DFT results

At the r²SCAN+rVV10 shifted to the HSE06 gap level, C12H18N2S4 (space group P21/c, no. 14) shows an optical absorption edge at 1 μm⁻¹ (direct transitions only) of 4.93 eV, a calculated blueshift of the absorption onset from the bandgap of 0.05 eV, an optical absorption edge at 10 μm⁻¹ (direct transitions only) of 5.20 eV, a linear absorption coefficient (direct transitions, 589 nm) of 0.00 per μm and a photovoltaic efficiency limit of a 0.5 μm film from direct optical transitions of 0.0 %.